{"formula": "ordered Ba0.6Sr0.4Cl2", "sg": "R-3m, No. 166", "xc": "r2SCAN+rVV10", "energy above hull [meV/atom]": 22, "cohesive energy [eV/atom]": 4.55, "density [g/cm³]": 3.41}